Computed values

DFT-r2SCAN run on Sc5Pt6In (space group Immm) finished: total DOS at the Fermi energy calculated with SOC = 0.49 per eV per atom
DFT-r2SCAN run on SrIrAlSi2 (space group I-4m2) finished: DOS(EF) = 0.28 per eV per atom